DFT results

Calculations on Ni3Ga4Si3 (Im-3m) with r2SCAN yield a unit cell volume of 558.8 Å³ and a number of atoms in the cell of 40.
With PBEsol, we obtain for Mg6AuBi2 (P-62m) a unit cell volume (9 atoms) of 208.3 Å³.
Calculations on AgCdGaTeSe2 (Cc) with PBEsol yield a unit cell volume of 657.6 Å³, a number of atoms in the cell of 24 and a volume per atom of 27.40 Å³.
With r2SCAN, we obtain for Ta2As4O11 (P-1) a unit cell volume of 498.1 Å³ and a number of atoms in the cell of 34.
Calculations on Pt2AgB (Cmcm) with r2SCAN yield a unit cell volume (16 atoms) of 221.6 Å³.
With r2SCAN, we obtain for AgIn (Pnma) a unit cell volume (Z = 4) of 167.2 Å³ and a volume per atom of 20.90 Å³.
With LDA, we obtain for Ca2Mg2SeS3 (Amm2) a unit cell volume of 346.4 Å³ and a number of formula units Z of 2.
With r2SCAN, we obtain for YB12H12 (C2/c) a unit cell volume (Z = 4) of 1026 Å³.
With PET-MAD-S 1.6 (machine-learned potential), we obtain for ordered Ta0.5Nb0.5Pd3 (P2_1/m) a unit cell volume (16 atoms) of 244.6 Å³.
Calculations on La2GaO2Cl (Cmcm) with r2SCAN+rVV10 yield a unit cell volume of 487.0 Å³ and a number of atoms in the cell of 24.
With EAM (force field), we obtain for Mg4PdAu3Al2 (C2) (remark: doubtful: it relaxed to a cell whose proportions differ from the given one's by over 8%) a unit cell volume of 401.6 Å³ and a number of atoms in the cell of 20.
With r2SCAN, we obtain for Mg5Ni6Ge (Immm) a unit cell volume (24 atoms) of 320.6 Å³ and a volume per atom of 13.36 Å³.